First-principles data

According to r²SCAN, CaNiCuGe2 in I-4m2 has a volume-specific absorption cross-section σ_abs/V of a small sphere in H₂O (400–700 nm) of 20 μm²/μm³ and a volume-specific absorption cross-section σ_abs/V of a small sphere in H₂O (700–1350 nm) of 8.8 μm²/μm³.
At the r²SCAN level, Ge2MgSr3 in Ibam shows a ΔE_f of -0.6 eV per atom.
According to r²SCAN, Ca3Sr2Zn2 in C2/m has a ρλ along the worst axis of 53.5 ×10⁻¹⁶ Ω m² and a degree of transport spin polarisation of -6 %.
According to r2SCAN+rVV10, MgPuBr6 in P-31m has a m*_DOS (electrons) of 16 m_e, a 300 K effective density of conduction-band states N_C of 1.7e+21 per cm³, an energy separation to the next conduction band of the same spin of 0.32 eV, an effective mass of a hole (m*_h) of 2.9 m_e, a density-of-states mass m_d* for holes of 6.3 m_e and a VB effective density of states at room temperature of 4e+20 per cm³.
At the r2SCAN+D3(BJ) level, SSb3ScTe5 in Pm shows a ⟨d_NN⟩ (Sc site, 6-fold coordination) of 2.861 Å.
In experiments on CrVO4 (CrVO4 type, Cmcm), the ordered moment is 2.1 μB (for Cr, neutron diffraction). According to r2SCAN+U, chromium vanadate (CrVO4) in Imma has a maximum atomic magnetic moment μ_max of 2.37 μ_B, a μ_0M_s of 0.00 T and an energy change from FM to the most stable non-FM ordering of -4 meV per magnetic atom.
At the r²SCAN level, Ge3Y5 in P63/mcm (T/K = 300) (remark: metallic, and in good metals electrons carry most of the heat; the lattice part leaves out scattering by electrons, so may be too high) shows an electronic thermal conductivity κ_e at room temperature estimated using the Wiedemann-Franz law of 5.9 W/m·K, a lattice contribution to the thermal conductivity of 3.8 W/m·K, a monoisotopic lattice thermal conductivity of 3.9 W/m·K, a κ_lat (grain size 100 nm) of 2.8 W/m·K, a lattice thermal diffusivity α_L of 2.4 mm²/s, a constant-volume volumetric heat capacity ρc_v of 1.58 MJ/(m³ K) and an anharmonic phonon linewidth as a percentage of phonon frequency (weighted by heat capacity) of 0.92.
According to GW (G0W0@r2SCAN), Ca2O4Pd in Pbam has a theoretical E_gap of 2.5 eV.
At the r²SCAN level, the (010) facet of columbite-type magnesium niobate shows a surface ionization energy of 7.8 eV.
According to r²SCAN, C2LaMn in Amm2 has an atomic volume of 15 Å^3/atom.
According to r2SCAN+U, AmCr2LaO6 in Pmc21 has a net magnetization of 0.6 μ_B/atom.
According to r2SCAN with HSE06 band edges, Mg_Al in AlO6ScTe in P-31c (remark: further charges may be stable) has a spectral width of the emission at room temperature (e⁻ capture, initial q = 0) of 0.70 eV.